Computed values

* CaRhAs2 (I4/mmm): DFT (r2SCAN) spectral extent of optical hyperbolicity 0.22 eV, interband ε2 averaged over 800–2500 nm 34